DFT results

Task: estimate the DFT-r2SCAN result for BaCaMgWN4 [I-4].
Answer: volume per atom 15.9 Å^3/atom